Calculated properties

Task: estimate the PBEsol result for KNaLi2Be4SbP3 in Cm, No. 8 (remark: doubtful: the cell and its end members may not have kept one structure).
Answer: energy of mixing from KNaLi2Be4P4 and KNaLi2Be4Sb4 in the C2/m structure 32.55 meV/atom